Simulation summary

compound, functional, "maximum e31,f [C/m2]", maximum thin-film energy harvesting figure of merit [GPa]
zinc-blende BePo, r²SCAN, 0.31, 1.1